First-principles data

## SrRuRhGe2 (I-4m2)
r2SCAN meta-GGA results
hull distance: 0.0 meV per atom
cohesive energy per atom: 4.98 eV atom⁻¹
D(EF): 0.42 per eV per atom
Sommerfeld parameter γ from the bare DOS at EF: 4.95 mJ/(mol K²)
D_calc: 7.58 g cm⁻³

## CaAg5In (I-4m2)
r2SCAN meta-GGA results
hull distance: 5 meV per atom
cohesive energy per atom: 2.88 eV atom⁻¹
D(EF): 0.41 per eV per atom
Sommerfeld parameter γ from the bare DOS at EF: 6.72 mJ/(mol K²)
D_calc: 8.16 g cm⁻³